Simulation summary

According to MACE-MPA-0 (machine-learned potential), ZrTi₄N₅ (space group Immm, No. 71) has a unit cell volume (20 atoms) of 203.4 Å³.